tetragonal Zr<sub>3</sub>Pd<sub>4</sub>Bi<sub>2</sub>Sb<sub>2</sub> (I-42m) (at 300 K) was studied in r2SCAN meta-GGA, where its lattice thermal conductivity (a) equals 6.4 W/(m K), its lattice thermal conductivity (b) equals 6.4 W/(m K) and its lattice thermal conductivity (c) equals 6.1 W/(m K).
The (10-11) surface plane of trigonal La<sub>2</sub>Pd<sub>6</sub>Zn (P-3m1) (7.6 Å film) was studied in rev-vdW-DF2, where its work function equals 3.1 eV.
rhombohedral ZnGa<sub>12</sub>Al<sub>6</sub> (R-3) was studied in r2SCAN meta-GGA, where its quadrupole coupling size (Al) equals 4.87 MHz and its highest NQR line (Al) equals 1.39 MHz.
monoclinic Ba<sub>2</sub>ZnGe<sub>2</sub> (C2/m) was studied in r2SCAN meta-GGA, where its resistivity times mean free path along worst axis equals 99.0 ×10⁻¹⁶ Ω m².
Within Boltzmann equation in PET-MAD, on a structure that the potential relaxed and DFT didn't, monoclinic BaLa<sub>3</sub>BiSi<sub>3</sub>O<sub>13</sub> (P2<sub>1</sub>) (temperature: 300) is found to have a mean lattice thermal conductivity at 300 K by the Boltzmann equation in a learned potential of 0.81 W/(m K), a lattice thermal conductivity in its best direction at 300 K by the Boltzmann equation in a learned potential of 0.83 W/(m K), a lattice thermal conductivity in its worst direction at 300 K by the Boltzmann equation in a learned potential of 0.78 W/(m K), a ratio of the best direction's lattice thermal conductivity to the worst's at 300 K by the Boltzmann equation in a learned potential of 1.06, a mean lattice thermal conductivity with one isotope of each element at 300 K by the Boltzmann equation in a learned potential of 0.81 W/(m K) and a mean width of the phonons, as a share of their frequency, at 300 K by the Boltzmann equation in a learned potential of 4.80 %.
Within r2SCAN with spin–orbit coupling, tetragonal FeNi<sub>9</sub>Pt<sub>2</sub> (P4/mmm) is found to have a spin magnetisation of 0.90 T.
Within r2SCAN with spin–orbit coupling, electrons in NdTeCl (P4/nmm) (remark: The undoped crystal's own electrons and holes change the coefficient by 10 μV/K or more up to 10¹⁸ per cm³ at 600 K and up to 10¹⁹ at 900 K, and the second set's often at heavier doping and lower temperature too. Those values hang on the gap, and on giving electrons and holes the same relaxation time. r2SCAN usually makes a gap too narrow. In the DFT code and without spin-orbit coupling, HSE06 gives these bands a gap of 1.00 eV) is found to have a Seebeck coefficient at 300 K (doping 1e+18 per cm³) of -382 μV/K, a Seebeck coefficient at 300 K (doping 1e+19 per cm³) of -193 μV/K and a Seebeck coefficient at 300 K (doping 1e+20 per cm³) of -58 μV/K.
An isolated sheet of VSe<sub>2</sub>H (two layers, parallel, Se over V) was studied in HISS, where its ionization potential equals 6.1 eV.
the Sb/Si (100) contact was studied in r2SCAN with HSE06 band edges, where its electron barrier equals 0.231 eV and its hole barrier equals 0.888 eV. Experiment gives Sb on Si a Schottky barrier for electrons of 0.3 eV (100 to 200 K, n-type, polycrystalline contact, (111) and (100) faces, C-V) and a Schottky barrier for holes of 0.73 eV (p-type, polycrystalline contact).
tetragonal CoRh<sub>4</sub> (I4/m) (on the lattice of IrRh4) was studied in SevenNet-0 (machine-learned potential), where its bulk modulus equals 198 GPa.
monoclinic Sc<sub>4</sub>SiAsTe<sub>2</sub> (P2/m) was studied in r2SCAN meta-GGA, where its mean Bader basin volume (Sc) equals 11.8 Å³, its mean Bader basin volume (Si) equals 31.6 Å³, its mean Bader basin volume (As) equals 31.4 Å³ and its mean Bader basin volume (Te) equals 36.9 Å³.
Within r2SCAN meta-GGA, orthorhombic Ba<sub>3</sub>Si<sub>2</sub> (Cmmm) is found to have a nearest neighbours (Si–Si) of 2.53 Å and a nearest neighbours (Ba–Si) of 3.44 Å.
Within HSE06 hybrid DFT, monoclinic K<sub>2</sub>PbBr<sub>4</sub> (C2/m) is found to have a density of 3.851 g/cm³, a mean distance to the nearest neighbour of 3.129 Å, a lattice constant a of 15.05 Å, a lattice constant b of 4.384 Å, a lattice constant c of 9.284 Å and a β of the conventional cell of 121.6 °.
Within r2SCAN+rVV10, orthorhombic Cd<sub>2</sub>ZnTe<sub>2</sub>Se (Cmc2<sub>1</sub>) is found to have a rms displacement along one axis at 298 K (Cd) of 0.147 Å, a rms displacement along one axis at 298 K (Zn) of 0.132 Å, a rms displacement along one axis at 298 K (Te) of 0.124 Å and a rms displacement along one axis at 298 K (Se) of 0.117 Å.
Within r2SCAN's bands fitted to HSE06's (with spin-orbit coupling), LiCuTe (I-4c2) (temperature: 600, bands: hse06, doping: 21) is found to have a band gap of the bands used, in HSE06 with spin-orbit coupling, negative for an overlap of 1.85 eV.
Within r2SCAN with HSE06 band edges, the point defect Li<sub>Mg</sub> in calcium titanate-type MgAl<sub>2</sub>O<sub>4</sub> (remark: further charges may be stable) is found to have an emission width at 300 K (electron capture at charge 0) of 0.83 eV.
monoclinic CCl<sub>3</sub>F<sub>3</sub>Si (C2/m) was studied in r2SCAN+D3(BJ), where its electron effective mass equals 2.10 m_e.
Within r2SCAN+U, monoclinic NbVO<sub>4</sub> (P2<sub>1</sub>/c) is found to have a highest phonon frequency of 811 cm-1, a mean phonon frequency of 375 cm-1, a Debye temperature of the mean phonon frequency of 719 K, a zero point energy of 69.8 meV/atom and an isochoric specific heat at 298 K of 0.543 J/(g K).
triclinic C<sub>13</sub>H<sub>14</sub>N<sub>2</sub>O<sub>2</sub> (P-1) was studied in r2SCAN+rVV10, where its electrons per atom (filled shells, N 2p) equals 3.3 and its band centre from the valence band top (filled shells, N 2p) equals -6.16 eV.
Within r2SCAN+rVV10, monoclinic CaTlI<sub>3</sub> (P2<sub>1</sub>/m) is found to have a hole mass (harmonic mean over directions) of 0.730 m_e.
orthorhombic Hf<sub>2</sub>NbRh<sub>6</sub>Zn<sub>3</sub> (Immm) was studied in HSE06 hybrid DFT, where its formation energy equals -0.9 eV/atom.
Within r2SCAN meta-GGA, orthorhombic ScPtCu<sub>2</sub> (Pmmn) is found to have a mean Bader basin volume (Sc) of 9.8 Å³, a mean Bader basin volume (Pt) of 21.6 Å³ and a mean Bader basin volume (Cu) of 13.5 Å³.
IrCu2Zn5 (I4/mmm) was studied in r2SCAN meta-GGA, where its interband ε2 (3 eV) equals 12 and its interband ε2 (5 eV) equals 8.6.
glassy PbO-Nb<sub>2</sub>O<sub>5</sub>-ZrO<sub>2</sub>-Bi<sub>2</sub>O<sub>3</sub> (24.2 mol% ZrO<sub>2</sub>, 16.4 mol% Nb<sub>2</sub>O<sub>5</sub> and 4.8 mol% Bi<sub>2</sub>O<sub>3</sub>, balance PbO) was studied in r2SCAN+rVV10 (remark: a learned potential made the glass; the cells have voids), where its electronic dielectric constant equals 4.65 and its static dielectric constant equals 24.1.